optB86b-vdW run on monoclinic palladium telluride (Pd₃Te₄) [C2/m] finished: total spin moment = 0.00 μB per formula unit
r2SCAN run on monoclinic zirconium nitride (Zr₄N₅) [C2/m] finished: total spin moment = 0.00 μB per formula unit
PBEsol run on trigonal Co-Pd compound Co₆Pd [P3̄m1] (remark: another spin order may be lower) finished: total spin moment = 9.94 μB per formula unit
r2SCAN run on 6H hexagonal perovskite Ba₃Cr₂MoO₉ finished: total spin moment = 0.00 μB per formula unit
r2SCAN run on rhombohedral lutetium thorium carbide (Lu₂Th₃C) [R3̄m] finished: total spin moment = 0.00 μB per formula unit
PBE+U run on Ag4FeSbO6 [C2/c] finished: total spin moment = 0.00 μB per formula unit
PBEsol run on tetragonal manganese nickel arsenide (Mn₃NiAs) [P4/mmm] (remark: not the ground state) finished: total spin moment = 10.69 μB per formula unit
r2SCAN run on ZnBe4Se5 [I-4] finished: total spin moment = 0.00 μB per formula unit
PBEsol+SOC run on NpCuPO [P4/nmm] (remark: other calculations of this phase find no net moment) finished: total spin moment = 2.67 μB per formula unit
r2SCAN run on Y2AuGe2 [C2/m] finished: total spin moment = 0.37 μB per formula unit
r2SCAN+U run on La3PuO7 [Cmcm] finished: total spin moment = 3.00 μB per formula unit
MGGAC run on tetragonal manganese nickel silicide (Mn₂NiSi) [I4/mmm] (remark: doubtful; another spin order may be lower) finished: total spin moment = 3.06 μB per formula unit